| formula | symmetry | system | functional | remark | result |
|---|---|---|---|---|---|
| VSrRbCl6 | P312 | - | HSE06 | - | computed bandgap energy 3.0 eV |
| K2Pu3O14Se2 | P-1 | - | r2SCAN+U | - | opposite-spin valence band edge below the VBM 0.26 eV; spin splitting between the conduction band edges 0.48 eV |
| GaIn5La2 | Amm2 | - | r²SCAN | - | Vzz at the Ga nucleus 0.58 ×10²¹ V/m²; ηQ(Ga) 0.60; magnitude of e²qQ/h at the Ga site 2.41 MHz; highest NQR transition frequency for Ga 1.27 MHz |
| SrCaPt3Zn | R3m | at 20 GPa | AM05 | - | average volume per atom 16 A^3/atom |
| Rb2LiCaBr5 | Cmc21 | - | r2SCAN+rVV10 | - | energy offset between the first and second valence bands 0.00 eV |
| TlTaF8 | P-1 | - | r2SCAN+rVV10 | - | mass density 5.62 g/cm³; ΔE vs. competing phases 38 meV atom⁻¹; cohesive energy 4.66 eV atom⁻¹ |
| CuGaSi2As4 | I-4 | - | r2SCAN with the gap of HSE06, with independent particles | - | largest principal refractive index at 1550 nm 3.62 |
| rhombohedral Ni3S2(01-12)/cubic Ag2O(110) contact | - | - | r2SCAN+rVV10 with HSE06 band edges | this method failed a lab check: a barrier's change between two metals on one substrate | barrier height ΦBn 0.0398 eV; barrier height ΦBp 0.991 eV |
| Au4Ag4Cu | I4/mmm | - | r²SCAN | - | 11 component of the elastic stiffness tensor in Voigt notation 178 GPa; 12 component of the elastic stiffness tensor in Voigt notation 95.2 GPa; 13 component of the elastic stiffness tensor in Voigt notation 119 GPa; 33 component of the elastic stiffness tensor in Voigt notation 148 GPa; 44 component of the elastic stiffness tensor in Voigt notation 42.3 GPa; 66 component of the elastic stiffness tensor in Voigt notation 17.0 GPa |
| SrBaF4 | I41/amd | - | r2SCAN shifted to the HSE06 gap | - | long-wavelength refractive index 1.49; optical dielectric constant 2.21; 589 nm refractive index 1.49; optical anisotropy Δn in the long-wavelength limit 0.001; optical birefringence at 589 nm 0.002; Abbe number (νd) 97 |
| NbAg3S4 | P-43m | H at an interstitial site (H_i) | HSE06 | - | ε(+/0) − Ev 1.21 eV; Ec − ε(+/0) 1.35 eV; ε(0/-) − Ev 1.93 eV; Ec − ε(0/-) 0.63 eV |
| CoFeLaP2 | I-4m2 | - | rMS-RPBEl | - | average volume per atom 16 A^3/atom |